compound  symmetry  system  functional  result
ZrPd3Au2  Cmmm  +1% biaxial strain in the (001) plane  r²SCAN  lowest ω_opt(Γ) (< 0 if imaginary) 75.81 cm⁻¹
InSbS₃  C2/m  -  r2SCAN+rVV10  monolayer ionization energy 6.04 eV; electron affinity (EA) of a single layer 4.54 eV; monolayer thickness excluding van der Waals radii 6.59 angstrom; strain ε of the layer when freed from the bulk -0.2 %; stacking period per layer in the parent crystal 9.46 angstrom; closest atomic contact between neighboring layers 3.63 angstrom